Calculations on Ca2Ir2InAl3 (Cm, monoclinic) with DFT (r2SCAN) yield an absorptive part of the interband relative permittivity at 3 eV of 9.7 and an absorptive part of the interband relative permittivity at 5 eV of 5.3.

With r2SCAN+rVV10, we obtain for Sn2PoSe6 (C2/m, monoclinic) an electron effective mass m* (in-plane) of 0.36 m0, an electron DOS mass mde of 1.0 m0, an effective DOS Nc (T = 300 K) of 2.5e+19 per cm³, an energy difference between the first and second conduction bands of 0.24 eV, a mh* of 0.68 m0 and an in-plane hole effective mass of 0.56 m0.

With DFT (LDA), we obtain for V2TiMoSi4 (Pmm2, orthorhombic) a density of electronic states g(E) within roughly 0.2 eV on either side of the Fermi level of 0.647 states/eV per atom.

With r2SCAN + SOC, we obtain for holes in BiPO4 (P21/m) a peak thermoelectric power factor per relaxation time at 300 K for a thermopower magnitude of 100 μV/K or more of 11 ×10¹⁰ W/(m K² s).

Calculations on R-3m KYS2(0001)/F-43m GaAs(111)B, coincidence cell 2 with r2SCAN+rVV10 yield an interfacial work of separation of 0.699 J m⁻², a d_min (film–substrate) of 2.36 Å and an interface dipole barrier of -3.88 eV.

Calculations on Pt3Se2 (R32) with DFT (r2SCAN) yield an unscreened Drude plasma frequency ħω_p of 3.48 eV, a smallest principal Drude plasma energy ħω_p of 3.30 eV, a lowest plasmon energy ħω_pl of 16.04 eV, a −Re(ε)/Im(ε) at a wavelength of 633 nm of 0.25, a solar absorptance at zero transmittance of 41 % and a daylight transmission at 10 nm thickness of 25 %.

With DFT (r2SCAN), we obtain for La4ZnSn8 (Pmm2, orthorhombic) a shear modulus of 32.9 GPa, an elastic modulus (E) of 82.6 GPa, a negative ratio of transverse to axial strain of 0.25, a volumetric mass density of 6.96 g/cc, a bulk modulus B of 55.0 GPa and an AU of 0.60.

Calculations on the (101) surface of Cs2KTiF6 (Immm) (ending in half a plane of K over Cs, from the bulk band edges) with r2SCAN+U (remark: The ionisation energy lies outside the usual range, so it may be wrong) yield a surface ionization energy of 1.69 eV.

With r2SCAN+U, we obtain for MnSn2F11 (C2, monoclinic) a volumetric mass density of 4.67 g/cc.

With DFT (r2SCAN), we obtain for HfTa2AlB4 (P63/mmc, hexagonal) an E_form of -0.79 eV/atom.

With DFT (r2SCAN), we obtain for Zn2SeS (R3m) an electron polaron coupling constant α of 0.466, an electron polaron binding energy of 17 meV, an electron-polaron mass m_pol of 0.18 m0, an αh of 0.902, a polaron binding energy for holes of 33 meV and a hole polaron effective mass of 0.70 m0.

Calculations on Li15Nb16O48 (R3, rhombohedral) with DFT (r2SCAN) yield a volume per atom of 10.7 Å^3/atom.

With r2SCAN + SOC, we obtain for RhAsO4 (I41md, tetragonal) (remark: The undoped crystal's own electrons and holes change the coefficient by 10 μV/K or more up to 10¹⁹ per cm³ at 300 K, up to 10²⁰ at 600 K and up to 10²¹ at 900 K, and the second set's often at heavier doping and lower temperature too. Those values, of which some even have their sign reversed, hang on the gap, and on giving electrons and holes the same relaxation time. r2SCAN usually makes a gap too narrow. HSE06 gives these bands a gap of 1.50 eV) a σ/τ at zero doping and T = 300 K of 0.022 ×10¹⁸ per Ω m s, a σ/τ at zero doping and T = 600 K of 0.78 ×10¹⁸ per Ω m s and a σ/τ at zero doping and T = 900 K of 3.1 ×10¹⁸ per Ω m s.

With r2SCAN with HSE06 band edges, we obtain for V3Si on top of Si(111), with Se segregated at the interface (remark: this method failed its lab check) a Schottky barrier Φn of 0.58 eV and a Schottky barrier Φp of 0.54 eV.

With r2SCAN+rVV10, we obtain for Na2ThPuTe4 (P2/m, monoclinic) a magnetic moment of 0.74 μ_B/atom.

Calculations on ZrWMoO7 (P-1, triclinic) with r2SCAN+rVV10 yield a volume per atom of 11.9 Å^3/atom.